Simulation summary

Ti3Au4Sn4 intermetallic (I-42m, No. 121) was studied in r2SCAN shifted to the HSE06 gap, where its ordinary refractive index at 589 nm equals 3.47 and its refractive index nc at 589 nm equals 4.08.